Calculated properties

According to r²SCAN, triclinic As2GaIn5P4 (P1, no. 1) has a cell volume V of 307.5 Å³ and a number of formula units Z of 1.

According to GGA-PBEsol, SrCaZr2O6 (I-42m) has a volume of the conventional unit cell of 267.1 Å³ and a number of formula units Z of 2.

At the r²SCAN level, trigonal Ta2CH2 (P-3m1, no. 164) shows a unit-cell volume (Z = 1) of 45.65 Å³.

According to revPBE, cubic Y2O3 (Ia-3) has a cell volume (Z = 16) of 1232 Å³.

According to LDA, orthorhombic CSe2 (Pna21, no. 33) has a unit cell volume (12 atoms) of 306.7 Å³ and a volume per atom of 25.56 Å³.

According to mBEEF, cubic FNa3Te (Pm-3m, no. 221) has a unit-cell volume (5 atoms) of 100.0 Å³.

According to r²SCAN+U, orthorhombic MnO4S (Pnma, no. 62) has a cell volume of 298.6 Å³ and a number of formula units Z of 4.

At the GGA-PBEsol level, rhombohedral BiKO6Zr2 (R3, no. 146) shows a unit cell volume (hexagonal axes, 30 atoms) of 421.3 Å³.

According to N12, trigonal Al2BaSiSn (P3m1, no. 156) has a volume of the unit cell (5 atoms) of 127.9 Å³ and a volume per atom of 25.59 Å³.

At the r²SCAN+rVV10 level, tetragonal Te2Zr3 (I4/mmm, no. 139) shows a volume of the unit cell of 256.1 Å³, a number of atoms in the cell of 10 and a volume per atom of 25.61 Å³.

At the r²SCAN level, Cd3HgTe4 (Amm2) shows a volume of the conventional unit cell of 592.1 Å³ and a number of formula units Z of 2.

According to AM05, trigonal BaCl6RbSb (P312, no. 149) has a cell volume of 348.0 Å³ and a number of atoms in the cell of 9.

According to HSE, rhombohedral Al3As2In4Sb5 (R3m, no. 160) has a cell volume (hexagonal axes, 42 atoms) of 1287 Å³.

At the GGA-PBE level, orthorhombic As2In4PSb (Pmm2, no. 25) shows a unit cell volume of 242.9 Å³ and a number of formula units Z of 1.

According to r²SCAN+rVV10, cubic I2Pb (Fd-3m, no. 227) has a volume of the unit cell (48 atoms) of 2063 Å³.

At the r²SCAN level, NbIrSn (F-43m) shows a unit cell volume of 238.8 Å³ and a number of atoms in the cell of 12.

According to LDA, rhombohedral ordered MgS0.5Te0.5 (R3m, no. 160) has a unit-cell volume (hexagonal axes) of 641.2 Å³, a number of atoms in the cell of 24 and a volume per atom of 26.72 Å³.

At the r²SCAN level, NpNi2Si2 (I4/mmm) shows a unit cell volume of 150.6 Å³ and a number of formula units Z of 2.

According to PET-OMAD-S+D3(BJ) (machine-learned potential), AlB5As6 (P-6m2) has a unit cell volume of 223.8 Å³ and a number of formula units Z of 1.

At the PET-OMat-S (machine-learned potential) level, tetragonal Al4CuTi5 (P4/mmm, no. 123) shows a cell volume of 158.4 Å³ and a number of atoms in the cell of 10.

At the PET-MAD-S 1.6 (machine-learned potential) level, monoclinic ordered W0.25Mo0.75N (C2/m, no. 12) shows a unit cell volume (16 atoms) of 160.0 Å³ and a volume per atom of 9.997 Å³.

At the GGA-PBEsol level, AlB2-type TaB2 (P6/mmm) shows a unit cell volume (3 atoms) of 27.08 Å³.

At the r²SCAN level, ZnTh3P2N8 (P-3) shows a unit-cell volume (14 atoms) of 173.2 Å³ and a volume per atom of 12.37 Å³.

According to r²SCAN, Zn2FeAl3O8 (R-3m) has a unit-cell volume (hexagonal axes, Z = 3) of 408.7 Å³.

At the r²SCAN+rVV10 level, monoclinic AcAlCl6 (P21/m, no. 11) shows a conventional cell volume of 512.0 Å³, a number of atoms in the cell of 16 and a volume per atom of 32.00 Å³.

At the HSE level, Sc2ZnO4 (R3m) shows a unit-cell volume (hexagonal axes, 21 atoms) of 258.7 Å³.

According to SevenNet-l3i5+D3(BJ) (machine-learned potential), orthorhombic Ca4MgS5 (Immm, no. 71) has a volume of the unit cell (Z = 2) of 427.7 Å³.

At the r²SCAN+U+rVV10 level, CoSbF6 (P-1) shows a volume of the conventional unit cell (64 atoms) of 904.3 Å³.

According to GAM, rhombohedral Cd2HgS5Zn2 (R3m, no. 160) has a volume of the unit cell (hexagonal axes) of 740.8 Å³, a number of formula units Z of 3 and a volume per atom of 24.69 Å³.

At the r²SCAN level, tetragonal ordered Ba0.75Sr0.25LaV2O6 (P4/mmm, no. 123) shows a unit-cell volume (40 atoms) of 477.2 Å³.

At the rev-vdW-DF2 level, cubic SbTa3 (Pm-3n, no. 223) shows a cell volume of 146.3 Å³ and a number of atoms in the cell of 8.

At the GGA-PBE level, monoclinic AlGa4InSb6 (Cm, no. 8) shows a unit cell volume of 746.5 Å³ and a number of formula units Z of 2.